Simulation summary

| formula | symmetry | system | theory | longest Ti–neighbour distance in the first coordination sphere [Å] | average transverse strain [%] |
|---|---|---|---|---|---|
| B19 TiPd | Pmma | -1.2% uniaxial deformation along [100] | r2SCAN meta-GGA | 3.012 | 0.460 |